tetragonal FeIn2Se4 (I-4); r²SCAN+rVV10; net moment per formula unit 0.00 μB
rhombohedral AsK2Mn2O8V (R3); r²SCAN+U; total spin moment 0.00 μB/formula unit
1T-HfS2 (P-3m1); vdW-DF3-opt2; total spin moment 0.00 μB per formula unit
orthorhombic Er2O4SeSi (Pbcm); r2SCAN (remark: 4f moments left out); total spin moment 0.00 μB/formula unit
orthorhombic Fe5Pd2Pt (Cmmm); r2SCAN (remark: another spin order may be lower); net magnetic moment 16.19 μB per formula unit
orthorhombic OsP3 (Pnma); r2SCAN; net magnetic moment 0.00 μB per formula unit
Mg4Co5Te3O18 (C2/c); r²SCAN+U; total magnetic moment 0.00 μB/formula unit
trigonal CdF6MnPb (P312); BEEF-vdW (remark: another spin order may be lower); total magnetic moment 5.00 μB per formula unit
trigonal AgF4Y (P3); r2SCAN; total spin moment 0.00 μB/formula unit
rhombohedral CaSeSrTe (R3m); r²SCAN+rVV10; net moment 0.00 μB/formula unit
trigonal In2Mg2Te5 (P-3m1); r²SCANh; magnetic moment 0.00 μB/formula unit
triclinic BaBeSi2Te6 (P1); HSEsol; net moment 0.00 μB/formula unit